First-principles data

DFT (r2SCAN) gives Zn<sub>3</sub>MgO<sub>4</sub> [Cmmm] (uniaxial strain ε = -1.6% along [100]) a largest O–ligand distance in the first coordination shell of 2.175 Å and a mean transverse normal strain of 0.485 %.